Computed values

ThRh3B in No. 221 | r²SCAN | total spin moment 0.00 μB/formula unit
Sc3Hf4Co4Cu3Sn3Sb4 in No. 44 | r²SCAN | net moment 0.00 μB/formula unit
HgCd2O3 in R-3m | r2SCANh | total magnetic moment per formula unit 0.00 μB
MnU2N2 in No. 139 | r²SCAN | magnetic moment 2.1 μB per formula unit
K2GeF6 in P-3m1 | r²SCAN | net moment per formula unit 0.00 μB
BaPt2Ge2 in No. 129 | GGA-PBE | total spin moment per formula unit 0.00 μB
NaPb in No. 166 | r2SCAN+rVV10 | net magnetic moment per formula unit 0.00 μB
NbIr2B2 in No. 160 | r²SCAN | magnetic moment per formula unit 0.00 μB